DFT results

PbSe2 (lead diselenide) in P-3m1, no. 164 by vdW-DF3-opt2 → sliding energy barrier 5.04 meV/Å^2, sliding energy barrier (higher value if there are two interlayer gaps) 5.04 meV/Å^2
KBa8Cu8P8 in R3m, no. 160 by r2SCAN+rVV10 → sliding energy barrier 0.23 meV/Å^2, sliding energy barrier (higher value if there are two interlayer gaps) 0.23 meV/Å^2
Mn2RhTe6 in C2/m, no. 12 by r2SCAN+rVV10 → sliding energy barrier 5.61 meV/Å^2, sliding energy barrier (higher value if there are two interlayer gaps) 5.61 meV/Å^2
AlGeTe3 in P-31m, no. 162 by r2SCAN+D4 → sliding energy barrier 1.43 meV/Å^2
Ni(ClO4)2 (nickel(II) perchlorate) in R-3, no. 148 by r2SCAN+U → sliding energy barrier 1.29 meV/Å^2, sliding energy barrier (higher value if there are two interlayer gaps) 1.29 meV/Å^2